Calculations on ZrTiSi (space group I4/mmm) with DFT (r2SCAN) yield a density of 5.23 g cm⁻³, a cohesive energy of the solid of 5.84 eV per atom and a total DOS at the Fermi energy of 0.51 per eV per atom. With r2SCAN+rVV10, we obtain for CsPdCl3 (space group No. 72) a density of 3.86 g cm⁻³, an energy above the lowest-energy combination of other phases of 48 meV atom⁻¹ and a cohesive energy of the solid of 3.22 eV per atom. Calculations on TaOs3 (space group No. 221) with DFT (r2SCAN) yield a density of 20.94 g cm⁻³, a cohesive energy of the solid of 8.23 eV per atom and a total DOS at the Fermi energy of 0.97 per eV per atom. Calculations on ScCo2B2 (space group No. 139) with DFT (PBE) yield a density of 6.00 g cm⁻³, an energy above the lowest-energy combination of other phases of -11 meV atom⁻¹, a cohesive energy of the solid of 5.95 eV per atom and a total DOS at the Fermi energy of 0.43 per eV per atom. With DFT (r2SCAN), we obtain for CaBeAsF (space group No. 166) a density of 3.69 g cm⁻³, an energy above the lowest-energy combination of other phases of 39 meV atom⁻¹ and a cohesive energy of the solid of 4.45 eV per atom. With r2SCAN+U, we obtain for AgNiF6 (space group No. 2) a density of 4.81 g cm⁻³ and an energy above the lowest-energy combination of other phases of 33 meV atom⁻¹. With DFT (PBE), we obtain for CaRhP (space group No. 62) a density of 5.45 g cm⁻³, an energy above the lowest-energy combination of other phases of 20 meV atom⁻¹, a cohesive energy of the solid of 4.67 eV per atom and a total DOS at the Fermi energy of 0.48 per eV per atom. Calculations on NaBeTiCl7 (space group No. 12) with r2SCAN+U yield a density of 1.72 g cm⁻³ and an energy above the lowest-energy combination of other phases of 42 meV atom⁻¹. Calculations on RuRh (space group No. 187) with DFT (r2SCAN) yield a density of 12.46 g cm⁻³, a cohesive energy of the solid of 5.84 eV per atom and a total DOS at the Fermi energy of 1.05 per eV per atom. With DFT (r2SCAN), we obtain for KHg3 (space group No. 225) (spin polarization neglected) a density of 9.02 g cm⁻³, a cohesive energy of the solid of 0.79 eV per atom and a total DOS at the Fermi energy of 0.39 per eV per atom. With DFT (PBE), we obtain for TaPt (space group No. 123) a density of 19.00 g cm⁻³, an energy above the lowest-energy combination of other phases of -23 meV atom⁻¹, a cohesive energy of the solid of 7.48 eV per atom and a total DOS at the Fermi energy of 0.57 per eV per atom. With DFT (r2SCAN), we obtain for Y4InN5 (space group R-3m) a density of 6.31 g cm⁻³, an energy above the lowest-energy combination of other phases of 33 meV atom⁻¹ and a cohesive energy of the solid of 5.84 eV per atom.